Crystal & Symmetry & Method & Result \\
\hline
ReSi2O15P3 & P-1 & r²SCAN with spin–orbit coupling & valence-band spin splitting 0.00 meV; spin-splitting parameter α of the valence band 0.00 eV Å; CB spin splitting 0.00 meV; conduction-band spin-splitting coefficient α 0.00 eV Å \\
SrSiAs2 & C2/c & r²SCAN with spin–orbit coupling & valence-band spin splitting 0.00 meV; spin-splitting parameter α of the valence band 0.00 eV Å; CB spin splitting 0.00 meV; conduction-band spin-splitting coefficient α 0.00 eV Å \\
Au3Y3Sb4 & I-43d & r²SCAN with spin–orbit coupling & valence-band spin splitting 2 meV; CB spin splitting 0.00 meV \\
Li3Y3ZrO8 & C222 & r²SCAN with spin–orbit coupling & valence-band spin splitting 0.00 meV; CB spin splitting 0.00 meV \\
HfO2 & Pbcn & r²SCAN with spin–orbit coupling & valence-band spin splitting 0.00 meV; spin-splitting parameter α of the valence band 0.00 eV Å; CB spin splitting 0.00 meV; conduction-band spin-splitting coefficient α 0.00 eV Å \\
PtGe3P2 & P1 & r²SCAN with spin–orbit coupling & valence-band spin splitting 35 meV; CB spin splitting 0.00 meV; conduction-band spin-splitting coefficient α 0.17 eV Å \\